Simulation summary

At the r2SCAN level, tetragonal Ta3ZrC4 (I4/mmm) shows a lowest plasma frequency ω_p along any direction of 6.15 eV, a max. eigenvalue of the ω_p tensor of 7.33 eV, an ω_p,a of 7.33 eV, a plasma frequency ω_p along b of 7.33 eV, a c-axis plasma frequency of 6.15 eV and a root-mean-square band velocity at E_F of 8.55 10⁵ m/s.